DFT results

Q: What does r2SCAN give for a self-localized hole in gamma-BiB3O6?
A: The polaron self-trapping energy is 0.61 eV, the Et − Ev is 1.77 eV, the energy cost of the lattice distortion is 1.16 eV and the migration barrier is 0.29 eV.

Task: estimate the r2SCAN result for a self-localized hole in Ba3Y2O6 in I4/mmm, #139.
Answer: polaron self-trapping energy 0.44 eV, Et − Ev 1.38 eV, energy cost of the lattice distortion 0.94 eV and migration barrier 0.04 eV

Task: estimate the r2SCAN result for a self-localized hole in NaAgZnF4 in Imma, #74.
Answer: polaron self-trapping energy 1.15 eV, Et − Ev 2.47 eV, energy cost of the lattice distortion 1.32 eV and migration barrier 0.33 eV

Task: estimate the r2SCAN+rVV10 result for a self-localized hole in Ag2SnTeS2 in Imm2, #44 (remark: no self-trapped carrier was found).
Answer: polaron self-trapping energy 0.00 eV

Q: What does r2SCAN give for an electron trapped by its own lattice distortion in NaW2O5(AsO4) in P212121, #19?
A: The polaron self-trapping energy is 0.31 eV, the energy level below the conduction band minimum is 1.12 eV and the energy cost of the lattice distortion is 0.81 eV.

Q: What does r2SCAN give for a self-localized hole in Zn4P6ON12 in I-43m, #217?
A: The polaron self-trapping energy is 0.27 eV, the Et − Ev is 0.75 eV, the energy cost of the lattice distortion is 0.48 eV and the migration barrier is 0.12 eV.